r2SCAN run on Ca2YAg3 (P4/mmm) (remark: metallic, and in good metals electrons carry most of the heat) finished: Wiedemann–Franz estimate of κe at T = 300 K = 41 W/m·K, bulk/shear modulus ratio = 2.46, speed of longitudinal sound waves = 3.64 km s⁻¹, transverse acoustic velocity = 1.87 km s⁻¹, mean acoustic wave velocity = 2.10 km s⁻¹, Debye temperature = 214 K, theoretical minimum κL = 0.48 W/m·K
r2SCAN run on TiTa3Ru4 (Pmmm) finished: calculated VBM–CBM gap = 0.00 eV
r²SCAN+rVV10 with HSE06 band edges run on tetragonal MgF2(110) deposited on orthorhombic AlGaN2(010) [wurtzite (10-10)] finished: valence band offset Ev(MgF2) − Ev(AlGaN2) = -3.64 eV, conduction band offset Ec(MgF2) − Ec(AlGaN2) = 1.60 eV
r2SCAN run on SrAgCuSe2 (C2/m) (remark: elastically unstable) finished: C44 = 27.9 GPa, C55 = 26.2 GPa, C66 = -8.6 GPa, C15 = -3.6 GPa, C25 = -0.1 GPa, C35 = 8.2 GPa
AFQMC on cohesion (against r²SCAN) run on orthorhombic Ca3SiBr2 (#71) finished: AFQMC correction to E_coh = -0.11 eV/atom
r²SCAN+rVV10 run on γ-GaSe (R3m), self-trapped electron (remark: no self-trapped carrier was found) finished: self-trapping energy = 0.00 eV
r²SCAN+U+rVV10 run on monoclinic Cs2WBr4Cl2 (#12) finished: electron effective mass along [001] = 2.3 m_e, a-axis electron effective mass = 6.6 m_e, electron mass parallel to the b-axis = 19 m_e
HSE06 + spin-orbit coupling run on CdInAsS (R3m) finished: σa/τ (undoped, 600 K) = 0.0012 ×10¹⁸ per Ω m s, σa/τ (undoped, 900 K) = 0.031 ×10¹⁸ per Ω m s, σcc/τ at zero doping and T = 600 K = 0.00076 ×10¹⁸ per Ω m s, σcc/τ at zero doping and T = 900 K = 0.020 ×10¹⁸ per Ω m s
r²SCAN+rVV10 with the gap of HSE06, with independent particles run on LiGaTe2 (Pna21) finished: k (film, λ = 248 nm) = 1.53, 248 nm refractive index (RI) of the film = 2.92
r2SCAN run on SrYBS4 (P21/m), (110) surface, ending in B over half a plane of S and 2 S, from the bulk band edges finished: surface electron affinity (EA) = 3.77 eV
MACE-MPA-0 (machine-learned potential) run on cubic Ir2CuAl (#225) finished: longitudinal sound velocity vl (polycrystalline) = 5.010 km s⁻¹, polycrystalline transverse sound velocity = 2.575 km s⁻¹, Debye temperature ΘD from the average sound velocity = 361.4 K
r2SCAN run on orthorhombic KPdZrF7 (#52) finished: calculated lowest direct bandgap = 2.25 eV